Computed values

Zn2SiO4-III (Pnma), interstitial Zn; r²SCAN with HSE06 band edges (remark: further charges may be stable); number of unpaired electrons in the +2 charge state 0.00; number of unpaired electrons in the +1 charge state 1
GeAs2O4 (P2_1/c, No. 14), interstitial As; r²SCAN with HSE06 band edges (remark: further charges may be stable); number of unpaired electrons in the +3 charge state 0.00; number of unpaired electrons in the +2 charge state 1; number of unpaired electrons in the +1 charge state 0.00; number of unpaired electrons in the 0 charge state 1; number of unpaired electrons in the -1 charge state 0.00; number of unpaired electrons in the -3 charge state 0.00
K2ZrSi3O9 (P63/m), V on Zr's site; r²SCAN with HSE06 band edges; number of unpaired electrons in the +1 charge state 0.00; number of unpaired electrons in the 0 charge state 1; number of unpaired electrons in the -1 charge state 2; number of unpaired electrons in the -2 charge state 3
Mg2P2Se6 (R-3, No. 148), I-for-Se substitution; r²SCAN+rVV10 with HSE06 band edges; number of unpaired electrons in the +1 charge state 0.00; number of unpaired electrons in the 0 charge state 1; number of unpaired electrons in the -1 charge state 0.00
Zn4Se3S (P-43m), Mn on Zn's site; r²SCAN with HSE06 band edges; number of unpaired electrons in the 0 charge state 5
Ba5Si2N6 (P2_12_12_1, No. 19), Al-for-Si substitution, 4a site at (0.19, 0.38, 0.15); r²SCAN with HSE06 band edges; number of unpaired electrons in the +2 charge state 1; number of unpaired electrons in the +1 charge state 0.00; number of unpaired electrons in the 0 charge state 1; number of unpaired electrons in the -1 charge state 0.00
Ba3As14 (P2_1/c, No. 14), Se-for-As substitution, Wyckoff 4e, x = 0.39, y = 0.56, z = 0.82; r²SCAN+rVV10 with HSE06 band edges; number of unpaired electrons in the +1 charge state 0.00; number of unpaired electrons in the 0 charge state 1; number of unpaired electrons in the -1 charge state 0.00
Na2HgO2 (I4/mmm, No. 139), La-for-Hg substitution; r²SCAN with HSE06 band edges (remark: further charges may be stable); number of unpaired electrons in the +1 charge state 0.00; number of unpaired electrons in the 0 charge state 1
CdZn4Se5 (I-4m2, No. 119), Se-on-Zn antisite, Wyckoff 4e, x = 0, y = 0, z = 0.2; r²SCAN with HSE06 band edges (remark: further charges may be stable); number of unpaired electrons in the +2 charge state 0.00; number of unpaired electrons in the +1 charge state 1; number of unpaired electrons in the 0 charge state 0.00; number of unpaired electrons in the -2 charge state 0.00
Ba5SnTe6 (C2/m, No. 12), F-for-Te substitution, Wyckoff 8j, x = 0.24, y = 0.34, z = 0.74; r²SCAN+rVV10 with HSE06 band edges; number of unpaired electrons in the +1 charge state 0.00; number of unpaired electrons in the 0 charge state 1; number of unpaired electrons in the -1 charge state 0.00
AgZnInSe3 (Cm, No. 8), Mn-for-Zn substitution; r²SCAN+rVV10 with HSE06 band edges; number of unpaired electrons in the 0 charge state 5
MoS2 (P6_3/mmc, No. 194), F-for-S substitution; r²SCAN+rVV10 with HSE06 band edges (remark: The perfect crystal gains by a distortion that a defect or a carrier set off in another calculation, so it is probably unstable at 0 K, and these numbers are for the undistorted form); number of unpaired electrons in the +1 charge state 0.00; number of unpaired electrons in the 0 charge state 1; number of unpaired electrons in the -1 charge state 0.00
YVO4 (Cmcm, No. 63), Co-for-Y substitution; r²SCAN with HSE06 band edges; number of unpaired electrons in the +2 charge state 2; number of unpaired electrons in the 0 charge state 4; number of unpaired electrons in the -1 charge state 3; number of unpaired electrons in the -2 charge state 2
rhombohedral SbI3 (R-3), Cr on Sb's site; r²SCAN+rVV10 with HSE06 band edges; number of unpaired electrons in the 0 charge state 3; number of unpaired electrons in the -1 charge state 4
1T-PtS2 (P-3m1), Mn on Pt's site; r²SCAN+rVV10 with HSE06 band edges; number of unpaired electrons in the 0 charge state 3; number of unpaired electrons in the -1 charge state 4
delafossite CuScO2 (R-3m, No. 166), Cu monovacancy; r²SCAN with HSE06 band edges; number of unpaired electrons in the 0 charge state 1; number of unpaired electrons in the -1 charge state 0.00
La2NBr2F (Ibam, No. 72), O-for-F substitution; r²SCAN with HSE06 band edges (remark: further charges may be stable); number of unpaired electrons in the 0 charge state 1; number of unpaired electrons in the -1 charge state 0.00
SrCaNF (R3m, No. 160), N monovacancy; r²SCAN with HSE06 band edges (remark: further charges may be stable); number of unpaired electrons in the +3 charge state 0.00; number of unpaired electrons in the +2 charge state 1; number of unpaired electrons in the +1 charge state 0.00
BiCuPdSe3 (P212121), Pd on Bi's site; r²SCAN with HSE06 band edges (remark: further charges may be stable); number of unpaired electrons in the 0 charge state 1; number of unpaired electrons in the -1 charge state 2
Cu2ZnSnSeS3 (P1, No. 1), Sn monovacancy; r²SCAN with HSE06 band edges (remark: further charges may be stable); number of unpaired electrons in the +2 charge state 0.00; number of unpaired electrons in the +1 charge state 1
Sr4Cu2O7 (P21/c), Cl on O's site, site 4e at 0.31 0.73 0.19; r²SCAN with HSE06 band edges (remark: further charges may be stable); number of unpaired electrons in the +1 charge state 0.00; number of unpaired electrons in the 0 charge state 1
Ag2CdSiTe2Se2 (C2, No. 5), Se monovacancy; r²SCAN+rVV10 with HSE06 band edges; number of unpaired electrons in the 0 charge state 0.00; number of unpaired electrons in the -1 charge state 1
Y2OS2 (P2_1/c, No. 14), S monovacancy, Wyckoff 4e, x = 0.42, y = 0.22, z = 0.47; r²SCAN with HSE06 band edges (remark: further charges may be stable); number of unpaired electrons in the +2 charge state 0.00; number of unpaired electrons in the +1 charge state 1; number of unpaired electrons in the 0 charge state 0.00
Ag2P3 (C2/m, No. 12), Se-for-P substitution, Wyckoff 8j, x = 0.17, y = 0.38, z = 0.68; r²SCAN with HSE06 band edges; number of unpaired electrons in the +1 charge state 0.00; number of unpaired electrons in the 0 charge state 1; number of unpaired electrons in the -1 charge state 0.00